Simulation summary

r2SCAN+rVV10 predicts that monoclinic NdSe2 (P2_1/c, No. 14) (at 600 K) has a phonon frequency below which 50% of the heat is carried of 48 1/cm and a phonon frequency below which 90% of the heat is carried of 119 1/cm.
r2SCAN+D3(BJ) predicts that trigonal Hf3S3Se2Te (P3m1, No. 156) (+2.25% biaxial strain in the (0001) plane) has a lowest ω_opt(Γ) (< 0 if imaginary) of 17.27 1/cm.
DFT (r2SCAN) gives monoclinic Ca5MgNi4 (C2/m, No. 12) a shear modulus of elasticity of 13.7 GPa, a Young's modulus of 36.0 GPa, a Poisson's ratio (μ) of 0.31, a volumetric mass density of 3.04 g/cm^3, a B of 31.0 GPa and a universal elastic anisotropy (AU) of 2.7.
DFT (r2SCAN) gives trigonal Sc3ZrC2S2 (P3m1, No. 156) a daylight transmittance of a 10 nm film of 33 %, a width of the hyperbolic region of 0.29 eV and an average interband contribution to Im(ε) in the 800–2500 nm range of 2.6.
DFT (r2SCAN) gives rhombohedral Sr3Pd8Cu (R3m, No. 160) a reflectance at 450 nm of 48 %, a reflectance at 550 nm of 53 %, a reflectance at 633 nm of 56 % and a reflectance at 650 nm of 57 %.
r2SCAN with HSE06 band edges predicts that the point defect Va_Ga in orthorhombic GaVO4 (Cmcm, No. 63) (in the growth that favours it most) (remark: further charges may be stable) has a defect formation energy E^f for a mid-gap Fermi level of 3.99 eV.
r2SCAN+rVV10 and HSE06 gives monoclinic MnSbSe2I (C2/m, No. 12) an εs of 30.0.
DFT (r2SCAN) gives the (11-20) surface of NiAs-type CoSb (P63/mmc) (9.6 Å film) a ⟨dNN⟩ of 2.501 angstrom, a height difference between the highest and lowest nuclei in the film of 7.794 angstrom and a shortest interatomic distance d_min of 2.437 angstrom.
DFT (LDA) gives tetragonal Nb2PtCu (I4/mmm, No. 139) a cell volume per atom of 15.0 Å3/atom.
r2SCAN+rVV10 shifted to the HSE06 gap predicts that orthorhombic Cs2Pd3Se4 (Fmmm, No. 69) has a theoretical absorption edge offset above Eg of 0.27 eV, a lowest photon energy with direct absorption coefficient α_dir ≥ 10 μm⁻¹ of 2.40 eV, an α_dir(589 nm) of 3.5 per μm and an ideal solar cell efficiency for a 0.5 μm thick absorber with direct absorption only of 17.5 %.
DFT (r2SCAN) predicts that tetragonal Sc4PdZn3 (P4/mmm, No. 123) has an unscreened Drude ħω_p of 4.45 eV, a minimum principal-axis bare plasma energy ħω_p,min of 4.03 eV, a lowest plasmon frequency of 13.36 eV, a plasmonic quality factor −ε1/ε2 at 633 nm of 0.17, a solar-weighted absorptance of an optically thick sample of 46 % and a daylight transmittance of a 10 nm film of 36 %.
r2SCAN+U predicts that monoclinic TlCoCrF6 (Cm, No. 8) has an energy above the hull (EAH) of 6 meV atom⁻¹, a volumetric mass density of 5.13 g/cm^3 and a DFT+SOC formation energy of -2.577 eV/atom.
DFT (r2SCAN) gives tetragonal CdP2 (I4_122, No. 98) a Fröhlich coupling constant α for electrons of 0.469, a binding energy of the electron polaron of 9.7 meV, an electron polaron effective mass of 0.35 mₑ, a hole–LO-phonon Fröhlich coupling αh of 0.525, a binding energy of the hole polaron of 11 meV and a polaron effective mass mp* (holes) of 0.58 mₑ.
DFT (r2SCAN) gives hexagonal Ti5CuSb3 (P6_3/mcm, No. 193) a volumetric mass density of 7.05 g/cm^3, a decomposition energy (negative if stable) of -33 meV atom⁻¹, a cohesive energy of 4.43 eV/atom and a density of states at the Fermi level of 0.53 per eV per atom.
DFT (r2SCAN) predicts that Pt2CuAl (P4/mmm) has a volumetric mass density of 14.51 g/cm^3, a decomposition energy (negative if stable) of 12 meV atom⁻¹, a cohesive energy of 5.46 eV/atom and a density of states at the Fermi level of 0.18 per eV per atom.
PET-OMat-S (machine-learned potential) predicts that InAlPSb (P21/m) has a lowest ω_opt(Γ) (< 0 if imaginary) of 30.19 1/cm.
DFT (r2SCAN) predicts that La3AuO6 (P2/m) has an εs of 18.3.
r2SCAN+rVV10 with HSE06 band edges predicts that N on Te's site in Mg2Cd3TeS4 (I-4m2) (in the growth that favours it most) (remark: further charges may be stable) has a defect formation energy E^f for a mid-gap Fermi level of 2.34 eV.
DFT (r2SCAN) gives monoclinic GeNb2O6 (Cc, No. 9) an rms displacement of Ge along the a axis at 298 K of 0.081 angstrom, an RMS atomic displacement (Ge, b axis, 298 K) of 0.079 angstrom, a r.m.s. amplitude of thermal vibration of Ge along the c-axis at T = 298 K of 0.096 angstrom, an rms displacement of Nb along the a axis at 298 K of 0.065 angstrom, an RMS atomic displacement (Nb, b axis, 298 K) of 0.065 angstrom and a r.m.s. amplitude of thermal vibration of Nb along the c-axis at T = 298 K of 0.062 angstrom.
DFT (r2SCAN) gives the 119Sn Mössbauer spectrum of Mg4SnBi (C2/m) a Sn isomer shift δ (vs. CaSnO3 or SnO2) of 1.75 mm/s, a Mössbauer quadrupole splitting of tin of -0.47 mm/s, an electric field gradient (EFG) Vzz at tin nuclei of 5.51 ×10²¹ V/m² and an EFG asymmetry parameter η at the Sn site of 0.46.
DFT-PBEsol gives orthorhombic HfSn3Zr4P2 (Fmmm, No. 69) a cell volume per atom of 23.7 Å3/atom.
r2SCAN with HSE06 band edges gives the point defect Ge_S in tetragonal Ag2BeGeS4 (I-4, No. 82) a number of unpaired spins in charge state +2 of 0.00, a number of unpaired spins in charge state +1 of 1, a number of unpaired spins in charge state 0 of 0.00, a number of unpaired spins in charge state -1 of 1 and a number of unpaired spins in charge state -2 of 0.00.
DFT (r2SCAN) predicts that triclinic KNa2CuF8 (P-1, No. 2) has an electric field gradient (EFG) Vzz at potassium nuclei of 1.47 ×10²¹ V/m², an EFG asymmetry parameter η at the K site of 0.34, an unsigned quadrupole coupling constant (QCC) of K of 2.14 MHz, a highest K NQR frequency of 1.09 MHz, an electric field gradient (EFG) Vzz at sodium nuclei of -0.97 ×10²¹ V/m² and an EFG asymmetry parameter η at the Na site of 0.85.
DFT (r2SCAN) predicts that EuAgSeF (P4/nmm) has a shear modulus of elasticity of 28.0 GPa, a Young's modulus of 72.9 GPa, a Poisson's ratio (μ) of 0.30, a volumetric mass density of 7.53 g/cm^3, a B of 61.3 GPa and a universal elastic anisotropy (AU) of 0.22.